Calculated properties

LDA run on B2 PdCu (Pm-3m) finished: cell volume V = 25.13 Å³, number of formula units Z = 1, volume per atom = 12.57 Å³
r2SCAN run on Pd₄Ni₄W₃ (Immm) finished: unit cell volume (22 atoms) = 295.5 Å³
PET-OMat-S (machine-learned potential) run on InPd (P6/mmm) finished: unit cell volume = 126.1 Å³, number of formula units Z = 3, volume per atom = 21.01 Å³
HSE06 run on Al₂W₂MoTa₃ (I4mm) finished: unit cell volume (16 atoms) = 262.8 Å³
r2SCAN run on MgNa₂BrClI₂ (Immm) finished: cell volume (Z = 2) = 431.9 Å³
r2SCAN run on Ni₇Co₃Si₂ (P-3m1) finished: volume of the conventional unit cell (12 atoms) = 126.2 Å³
PET-OMat-S (machine-learned potential) run on PtRuW₂ (P4/mmm) finished: volume of the conventional unit cell = 60.86 Å³, number of atoms in the cell = 4, volume per atom = 15.22 Å³
EAM (force field) run on Mo₃Al (R-3m) finished: conventional cell volume (hexagonal axes) = 192.7 Å³, number of atoms in the cell = 12, volume per atom = 16.06 Å³
GFN1-xTB (tight binding) run on Al₆PAs₅ (C222) finished: unit cell volume (24 atoms) = 518.3 Å³, volume per atom = 21.60 Å³
rev-vdW-DF2 run on SbNS₂F₆ (C2/m) (remark: doubtful: two programs disagree under rev-vdW-DF2) finished: cell volume (20 atoms) = 337.6 Å³
r2SCAN+rVV10 run on NiMnS₄ (C2/m) finished: cell volume V (Z = 2) = 205.2 Å³, volume per atom = 17.10 Å³
PBEsol run on Zn₃CoCa (Pm-3m) finished: volume of the unit cell (5 atoms) = 92.97 Å³, volume per atom = 18.59 Å³